First-principles data

Mn4CuS8 [F-43m] by r²SCAN => ωp 2.18 eV, square root of the mean-square Fermi velocity 3.22 ×10⁵ m/s, λ × ρ0 34.3 ×10⁻¹⁶ Ω m², spin polarization of the current 96 %